First-principles data

Ge1 Hf1 Pd1 in P-62m by r²SCAN -> unit cell volume (Z = 3) 151.7 Å³
Ba2 Ga1 O1 Sr1 in P4/mmm by MS-PBEl -> unit cell volume (Z = 1) 155.4 Å³
Ir2PtNi in Cmcm by MACE-MPA-0 (machine-learned potential) -> unit cell volume (16 atoms) 224.3 Å³, volume per atom 14.02 Å³
H6 Li1 Na2 Rh1 in Fm-3m by r²SCAN -> unit cell volume (40 atoms) 373.8 Å³
Tl2LiAgThO4 in Cm by r²SCAN+D4 -> unit cell volume 344.4 Å³, number of atoms in the cell 18
Ni2CuZn in Fm-3m by GGA-PBE -> unit cell volume 187.2 Å³, number of atoms in the cell 16
Al3 Ga1 Ge4 Mn4 in I4mm by SOGGA -> unit cell volume 342.4 Å³, number of formula units Z 2
cubic ZnIn2S4 in Fd-3m by GGA-PBE -> unit cell volume 1236 Å³, number of atoms in the cell 56
B1 Ir1 in P6_3/mmc by GGA-PBEsol -> unit cell volume 41.23 Å³, number of atoms in the cell 4, volume per atom 10.31 Å³
Mo1 Pt5 in Cmmm by MACE-MPA-0 (machine-learned potential) -> unit cell volume (Z = 2) 187.0 Å³
VAu2Zn in P4/mmm by r²SCAN -> unit cell volume 63.60 Å³, number of atoms in the cell 4
In1 Mg5 in P-62m by PET-MAD-S 1.6 (machine-learned potential) -> unit cell volume 135.1 Å³, number of formula units Z 1
Al2 As1 In1 P2 in Imm2 by PET-OMAD-S (machine-learned potential) -> unit cell volume 272.6 Å³, number of atoms in the cell 12
C2 Hf1 N2 Zr3 in Cmmm by PET-MAD-S 1.6 (machine-learned potential) -> unit cell volume (16 atoms) 199.7 Å³
Ga1 Pt5 in Cmmm by PET-OMAD-S (machine-learned potential) -> unit cell volume 177.6 Å³, number of atoms in the cell 12
Fe2 Ga2 Te5 in C2 by r²SCAN+rVV10 -> unit cell volume (36 atoms) 1022 Å³, volume per atom 28.39 Å³